{"compound": "CuPdPtCo", "space_group": "No. 216", "method": "SCAN+rVV10", "remark": "another spin order may be lower", "total magnetic moment [μB/formula unit]": 2.58}
{"compound": "MnAsSe4", "space_group": "No. 2", "method": "r²SCAN+rVV10", "remark": "another spin order may be lower", "total magnetic moment [μB/formula unit]": 2.43}
{"compound": "VTiMnO4", "space_group": "No. 8", "method": "r²SCAN", "remark": "another spin order may be lower", "total magnetic moment [μB/formula unit]": 2.57}
{"compound": "NiSrSi", "space_group": "No. 129", "method": "r²SCAN+rVV10", "total magnetic moment [μB/formula unit]": 0.00}
{"compound": "Hg2CdS3", "space_group": "Cc", "method": "HSE06", "total magnetic moment [μB/formula unit]": 0.00}
{"compound": "BrF5 (bromine(V) fluoride)", "space_group": "No. 79", "method": "r²SCAN", "total magnetic moment [μB/formula unit]": 0.00}
{"compound": "Li2CsBS3", "space_group": "No. 59", "method": "r²SCAN", "total magnetic moment [μB/formula unit]": 0.00}
{"compound": "InTi4Zr", "space_group": "No. 65", "method": "r²SCAN", "total magnetic moment [μB/formula unit]": 0.00}
{"compound": "FeCo2CSn", "space_group": "No. 123", "method": "revPBE", "remark": "another spin order may be lower", "total magnetic moment [μB/formula unit]": 2.56}
{"compound": "cubic V2FeO4", "method": "revPBE", "total magnetic moment [μB/formula unit]": 0.00}
{"compound": "TaKB2O6", "space_group": "No. 8", "method": "r²SCAN", "total magnetic moment [μB/formula unit]": 0.00}
{"compound": "CuIrFe4Ge2", "space_group": "No. 115", "method": "PBEsol+SOC", "remark": "another spin order may be lower", "total magnetic moment [μB/formula unit]": 8.43}
{"compound": "Rh3SrP2", "space_group": "No. 12", "method": "GGA-PBEsol", "total magnetic moment [μB/formula unit]": 0.00}
{"compound": "NiBaN", "space_group": "No. 131", "method": "r²SCAN", "total magnetic moment [μB/formula unit]": 0.00}
{"compound": "CsAs2Te4", "space_group": "No. 2", "method": "r²SCAN+rVV10", "total magnetic moment [μB/formula unit]": 0.00}
{"compound": "Ni4Mn12TaTi3Zr4", "space_group": "No. 146", "method": "r²SCAN", "remark": "the magnetic order is undecided", "total magnetic moment [μB/formula unit]": 12.82}
{"compound": "W2Sr3O9", "space_group": "No. 15", "method": "r²SCANh", "total magnetic moment [μB/formula unit]": 0.00}
{"compound": "K2LiVP2", "space_group": "Ibam", "method": "r²SCAN+rVV10", "total magnetic moment [μB/formula unit]": 0.00}
{"compound": "Ni4AgO5", "space_group": "No. 12", "method": "r²SCAN+U", "total magnetic moment [μB/formula unit]": 0.00}
{"compound": "Sn3NiSr", "space_group": "No. 107", "method": "r²SCAN", "total magnetic moment [μB/formula unit]": 0.00}
{"compound": "TiP2O6F2", "space_group": "P-3m1", "method": "vdW-DF3-opt2", "total magnetic moment [μB/formula unit]": 0.00}
{"compound": "Sc3SbTe3", "space_group": "P2/m", "method": "r²SCAN+rVV10", "total magnetic moment [μB/formula unit]": 0.00}
{"compound": "Mg2GaNbO6", "space_group": "R3", "method": "r²SCAN", "total magnetic moment [μB/formula unit]": 0.00}
{"compound": "La2O5Te", "space_group": "No. 2", "method": "GGA-PBE", "total magnetic moment [μB/formula unit]": 0.00}
{"compound": "WNi4", "space_group": "C2/m", "method": "r²SCAN", "remark": "another spin order may be lower", "total magnetic moment [μB/formula unit]": 2.46}
{"compound": "Mg2P2Se6", "space_group": "No. 12", "method": "HSE06", "total magnetic moment [μB/formula unit]": 0.00}
{"compound": "La2Fe2In", "space_group": "P4/mbm", "method": "r²SCAN", "total magnetic moment [μB/formula unit]": 3.94}
{"compound": "Tl3AlF6 (thallium hexafluoroaluminate)", "space_group": "No. 12", "method": "r²SCAN+rVV10", "total magnetic moment [μB/formula unit]": 0.00}
{"compound": "Ga3ZnAs4", "space_group": "No. 215", "method": "r²SCAN", "total magnetic moment [μB/formula unit]": 0.00}
{"compound": "Ra2AcSbO6", "space_group": "P-3m1", "method": "r²SCANh", "total magnetic moment [μB/formula unit]": 0.00}
{"compound": "Nb4SiSb4", "space_group": "No. 87", "method": "LDA", "total magnetic moment [μB/formula unit]": 0.00}
{"compound": "PtRhSr4", "space_group": "No. 15", "method": "r²SCAN", "total magnetic moment [μB/formula unit]": 0.00}